crystal & symmetry & system & theory & remark & result & experimental value \\
\hline
Li$_6$GeBr$_8$ & Fm$\bar{3}$m & - & r2SCAN meta-GGA & - & nearest-neighbour Li–Br distance 2.77 Å; nearest-neighbour Ge–Br distance 2.79 Å & - \\
Lu$_2$ZnO$_4$ & C2/m & (001) face, top layer O, then Lu, from the bulk band edges & r2SCAN meta-GGA & - & surface electron affinity (EA) 3.15 eV & - \\
BaBiBS4 & C2/m & - & r2SCAN meta-GGA & - & 5p orbital population per Ba atom (occupied states) 6.0; normalized first moment of the occupied Ba 5p projected density of states about the VBM -12.02 eV; 6s orbital population per Bi atom (occupied states) 1.9; normalized first moment of the occupied Bi 6s projected density of states about the VBM -9.82 eV; 6p orbital population per Bi atom (occupied states) 2.2; 2p orbital population per B atom (occupied states) 2.3 & - \\
marcasite-type nickel diantimonide & - & - & r2SCAN meta-GGA & metallic, and in good metals electrons carry most of the heat & electron thermal conductivity k$_e$ at 300 K (WF law) 54 W m-1 K-1; bulk/shear modulus ratio 1.97; longitudinal elastic wave velocity (v$_l$) 4.51 km s⁻¹; shear-wave speed c$_s$ 2.48 km s⁻¹; mean sound velocity v$_m$ 2.77 km s⁻¹; Debye characteristic temperature 298 K; minimal lattice thermal conductivity (k$_{min}$) 0.69 W m-1 K-1 & - \\
PtAg & Pmmn & - & r2SCAN meta-GGA & - & ε$_1$ at 633 nm -9.7; imaginary relative permittivity (2nk) at 633 nm 14 & - \\
HfVAl$_2$ & P4/mmm & - & r2SCAN meta-GGA & - & imaginary part of the interband dielectric function at 3 eV 14; imaginary part of the interband dielectric function at 5 eV 12 & - \\
YCu$_3$S$_3$ & R$\bar{3}$ & - & HSE06 hybrid DFT & - & calculated E$_{gap}$ 2.21 eV & YCu3S3 (trigonal, P-3): band gap 1.78 eV (conductivity) \\
Au$_3$Sb$_2$F$_{18}$ & P2$_1$/c & - & r²SCAN+rVV10 & - & stiffness matrix element C$_{46}$ -2.4 GPa & - \\
La$_3$SbO$_3$ & C2/m & Sb-on-O antisite defect (SbO), Wyckoff 4i, x = 0.06, y = 0, z = 0.2, growth conditions giving the defect its lowest formation energy & r²SCAN with HSE06 band edges & further charges may be stable & formation energy E$_f$ of the defect with charge 0 for a Fermi level at the top of the valence band 2.31 eV; formation energy E$_f$ of the defect with charge -1 for a Fermi level at the top of the valence band 2.32 eV & - \\
MgCd2HgS4 & I-42m & - & vdW-DF3-opt2 & - & directionally averaged hole effective mass (harmonic mean) 0.382 m₀ & - \\
Ta$_3$Rh & P4/mmm & - & r2SCAN meta-GGA & - & optical reflectivity R at 450 nm 53 %; optical reflectivity R at 550 nm 62 %; optical reflectivity R at 633 nm 63 %; optical reflectivity R at 650 nm 64 % & - \\
BaFe$_2$Al$_3$ & Cmcm & - & r2SCAN meta-GGA & - & density 4.68 g/cm³ & - \\
ordered Zr$_{0.5}$Ti$_{0.5}$V$_2$ & I$\bar{4}$m2 & - & r2SCAN meta-GGA & - & resistivity–mean free path product along the worst axis 13.3 ×10⁻¹⁶ Ω m² & - \\
ordered Mg$_{0.75}$Cd$_{0.25}$Te & P$\bar{4}$m2 & Li atom occupying a Mg lattice site (LiMg), 2f position, fractional coordinates 0.5, 0.5, 0.25, optimal growth conditions for forming this defect & r²SCAN+rVV10 with HSE06 band edges & further charges may be stable & ΔH$_f$ (E$_F$ = E$_{VBM}$ + E$_g$/2) 0.17 eV & - \\
ZnWN$_2$ & P6$_3$mc & Si atom occupying a N lattice site (SiN) (6-fold site), Si doping level: 6.25% & MS1 & - & density of states N(E) averaged over approximately E$_F$ ± 0.4 eV 0.101 states/eV per atom & - \\
InGe$_6$Te$_8$ & R$\bar{3}$ & ultrathin sheet, 2 monolayers & rev-vdW-DF2 & - & E$_{vac}$ − E$_F$ 5.24 eV & - \\